{"compound": "Ni6FeIr", "space_group": "P-3m1, trigonal", "method": "MACE-MPA-0 (machine-learned potential)", "volume of the unit cell [Å³]": 185.3, "number of atoms in the cell": 16}
{"compound": "SrFe4O7", "space_group": "P-31c", "method": "r2SCAN", "volume of the conventional unit cell [Å³]": 304.6, "number of atoms in the cell": 24}
{"compound": "NiCu15", "space_group": "P-6m2, hexagonal", "method": "SevenNet-0 (machine-learned potential)", "volume of the conventional unit cell (16 atoms) [Å³]": 187.5}
{"compound": "ScRhGe", "space_group": "P-62m, hexagonal", "method": "r2SCAN", "cell volume V [Å³]": 147.5, "number of formula units Z": 3}
{"compound": "Hg6S2Se3Te", "space_group": "Pm", "method": "r2SCAN", "unit cell volume [Å³]": 352.7, "number of formula units Z": 1}
{"compound": "In2Ga2S3Se", "space_group": "Cm, monoclinic", "method": "LDA", "volume of the conventional unit cell (16 atoms) [Å³]": 382.8}
{"compound": "Pd2GaBr7", "space_group": "C2/m, monoclinic", "method": "r2SCAN+rVV10", "volume of the unit cell [Å³]": 1212, "number of atoms in the cell": 40, "volume per atom [Å³]": 30.29}
{"compound": "PbSnS2", "space_group": "Amm2, orthorhombic", "method": "r2SCAN+rVV10", "unit cell volume [Å³]": 198.0, "number of formula units Z": 2, "volume per atom [Å³]": 24.74}